compound & symmetry & system & experiment & method & remark & result \\
\hline
BiCuW2O8 & P-1, no. 2 & negative charge carriers (e⁻) & - & r2SCAN with spin–orbit coupling & The undoped crystal's own electrons and holes change the coefficient by 10 μV/K or more up to 10¹⁹ per cm³ at 900 K, and the second set's often at heavier doping and lower temperature too. Those values hang on the gap, and on giving electrons and holes the same relaxation time. r2SCAN usually makes a gap too narrow. HSE06 gives these bands a gap of 1.81 eV & Seebeck coefficient at 600 K (doping 1e+18 per cm³) -690 μV/K; Seebeck coefficient at 600 K (doping 1e+19 per cm³) -494 μV/K; Seebeck coefficient at 600 K (doping 1e+20 per cm³) -298 μV/K; Seebeck coefficient at 600 K (doping 1e+21 per cm³) -117 μV/K \\
Heusler Rh2MnGe & Fm-3m, no. 225 & - & a = 5.993 Å (L21, 298 K) & PBE0 & - & lattice constant a 6.039 Å \\
CsCr2SnO8 & C2/m & - & - & r2SCAN+U & - & nearest neighbours (Cr–O) 1.60 Å; nearest neighbours (Sn–O) 2.04 Å; nearest neighbours (Cs–O) 3.15 Å \\
Cs2PdSb2 & Cmcm, no. 63 & negative charge carriers (e⁻) & - & r2SCAN with spin–orbit coupling & The undoped crystal's own electrons and holes change the coefficient by 10 μV/K or more up to 10¹⁹ per cm³ at 900 K, and the second set's often at heavier doping and lower temperature too. Those values hang on the gap, and on giving electrons and holes the same relaxation time. HSE06 gives these bands a gap of 1.23 eV & Seebeck coefficient at 300 K (doping 1e+18 per cm³) -574 μV/K; Seebeck coefficient at 300 K (doping 1e+19 per cm³) -378 μV/K; Seebeck coefficient at 300 K (doping 1e+20 per cm³) -193 μV/K; Seebeck coefficient at 300 K (doping 1e+21 per cm³) -57 μV/K \\
Hf4MoPd & P4/mmm & - & - & r²SCAN & - & states at the Fermi level per eV per atom of its element (Hf 5d) 1.03; states at the Fermi level per eV per atom of its element (Mo 4d) 1.72; states at the Fermi level per eV per atom of its element (Pd 4d) 0.18 \\
Ca3NiCu2Al6 & R-3m, no. 166 & - & - & r²SCAN & - & shear modulus 56.3 GPa; Young's modulus 136 GPa; Poisson ratio 0.21; density 3.57 g/cm³; hydrostatic bulk modulus 79.0 GPa; universal anisotropy index 0.03 \\
Cs2RbScF6 & Fm-3m, no. 225 & - & - & r²SCAN & - & formation energy -3.57 eV per atom \\
Sc5Ag3 & P6_3/mcm, no. 193 & - & - & r²SCAN & - & volume 21.4 Å³ per atom \\
TbBi2O4Br & P4/mmm, no. 123 & at 300 K & - & r²SCAN & - & cubic forces at classical thermal displacements percent of harmonic 15; four phonon percent of heat carrying phonons scattering 11; tunnelling percent of conductivity 3 \\
rock-salt yttrium antimonide(110) & Fm-3m, no. 225 & half a layer of YSb termination above YSb & - & r2SCAN+rVV10 & - & work function 4.15 eV \\
Zn2AlAsO6 & C2/c, no. 15 & - & - & r²SCAN & - & rms displacement along one axis at 298 K (Zn) 0.075 Å; rms displacement along one axis at 298 K (Al) 0.064 Å; rms displacement along one axis at 298 K (As) 0.057 Å; rms displacement along one axis at 298 K (O) 0.074 Å \\
rutile nickel fluoride & P4_2/mnm, no. 136 & - & density = 4.72 g/cm³ (pycnometry in benzene) & r2SCAN+U & - & energy above hull 0.0 meV/atom; density 4.81 g/cm³ \\
tetragonal Nb5Se4 (110) on fcc Al (111), coincidence cell 4 & - & - & - & r2SCAN+rVV10 & - & work of separation 1.14 J/m²; shortest distance across 2.59 Å; contact potential -0.347 eV \\
BaNiPb2 & Cmcm & - & - & r²SCAN & - & lattice constant a 4.955 Å; lattice constant b 18.90 Å; lattice constant c 4.839 Å; density 8.946 g/cm³; mean distance to the nearest neighbour 2.870 Å; shortest distance from Ba to its first shell of neighbours 3.619 Å \\
amorphous germanium-antimony-sulfur (50 at.% Ge, 19 at.% Sb and 31 at.% S) & - & - & - & r2SCAN with HSE06's shift & a learned potential made the glass & refractive index at 1550 nm 4.259 \\
CaZnGa3 & I4mm & - & - & GGA-PBEsol & - & formation energy -0.40 eV per atom \\